Calculations on CaYGa3 intermetallic in No. 63 with r²SCAN yield a volume-normalised absorption cross-section of a small spherical particle in water over 400–700 nm of 17 μm²/μm³ and a volume-normalised absorption cross-section of a small spherical particle in water over 700–1350 nm of 7.4 μm²/μm³.